Calculations on Nb2Si [I4/mcm] with r²SCAN yield a critical temperature Tc (Coulomb pseudopotential μ* = 0.10) of 0.77 K and a critical temperature Tc (Coulomb pseudopotential μ* = 0.16) of 0.10 K.
Calculations on the lead palladium oxide PbPdO2 [Imma] with r²SCAN yield a 11 component of the elastic stiffness tensor in Voigt notation of 226 GPa, a 12 component of the elastic stiffness tensor in Voigt notation of 75.9 GPa, a 13 component of the elastic stiffness tensor in Voigt notation of 72.6 GPa, a 22 component of the elastic stiffness tensor in Voigt notation of 141 GPa, a 23 component of the elastic stiffness tensor in Voigt notation of 84.0 GPa and a 33 component of the elastic stiffness tensor in Voigt notation of 92.4 GPa.
With r²SCAN, we obtain for ScFeAl [Imma] a C_abs/V of a small sphere in water (400–700 nm) of 20 μm²/μm³ and a C_abs/V of a small sphere in water (700–1350 nm) of 5.8 μm²/μm³.
With r²SCAN, we obtain for the barium titanium niobium oxide Ba7Ti2Nb4O21 [R-3m] (for T = 600 K) an a-axis lattice thermal conductivity of 2.1 W/mK, a lattice thermal conductivity along the b axis of 2.1 W/mK and a phonon thermal conductivity parallel to c of 1.7 W/mK.
Calculations on YCo2Ga3 [Cmcm] with r²SCAN yield a ħω_p of 2.74 eV, a root-mean-square Fermi velocity of 2.94 ×10⁵ m/s, a bulk resistivity × electron mean free path of 20.3 ×10⁻¹⁶ Ω m², a lowest plasma frequency ωp of 2.63 eV, a highest plasma frequency ωp in any direction of 2.83 eV and a resistivity × MFP along the best axis of 17.6 ×10⁻¹⁶ Ω m².
Calculations on Be6BN4 [R3m] with HSE yield a calculated band gap of 0.95 eV.
With r²SCAN, we obtain for Sr2ZnTe2F2 [P-4m2] a ratio of bulk modulus to shear modulus of 1.83, a longitudinal sound velocity of 4.04 km/s, a vt of 2.27 km/s, a vm of 2.53 km/s, a Debye temperature (ΘD) of 261 K and a κ_min of 0.57 W/mK.
Calculations on Cu2CdSn3S8 [R-3m] with r²SCAN yield an E_hull of 0.0 meV per atom, a cohesive energy of 3.54 eV/atom, a volumetric mass density of 4.61 g cm⁻³ and a spin-orbit-corrected formation energy per atom of -0.517 eV/atom.
Calculations on C5H14N2O7Se2V [P21] with HSE yield a largest magnitude of the magnetisation integrated over one V-centred atomic sphere of 0.69 Bohr magnetons.
Calculations on cubic YPt3 (100) grown on orthorhombic Cu3Sn (001) with r²SCAN+rVV10 yield an ideal work of separation of 3.26 J m-2, a shortest nearest-neighbour distance across the interface of 2.49 Å and a contact potential difference Φ(film) − Φ(substrate) of 0.70 eV.
Calculations on Al2CO [P-4m2] with GGA-PBEsol yield a lowest q = 0 optical phonon frequency ν_opt (minus sign if imaginary) of 300.2 1/cm.
Calculations on intermetallic Ir2CrAl [I4/mmm] with r²SCAN yield a Cr-projected spin moment magnitude from a calculation with spin-orbit coupling of 2.48 Bohr magnetons.